DFT results

* Mo3WSe2Te6 [P3m1, trigonal]: r²SCAN+rVV10 unit cell volume (12 atoms) 292.1 Å³
* antifluorite SnMg2: LDA unit cell volume 299.4 Å³, number of atoms in the cell 12